Formula; Space group; Theory; Result
W₂F₅; P4/mmm; DFT (PBE); conventional cell volume (7 atoms) 129.2 Å³
hexagonal tungsten monocarbide; -; SevenNet-0 (machine-learned potential); "conventional cell volume 21.15 Å³; number of atoms in the cell 2"